DFT results

Within PBE0, orthorhombic Rb2Po2O5 (Pba2) is found to have a net magnetic moment μ of 0.00 μB/atom.
Within r²SCAN+rVV10, CsRbCa2F6 (Fm-3m) is found to have a net magnetic moment μ of 0.00 μB/atom.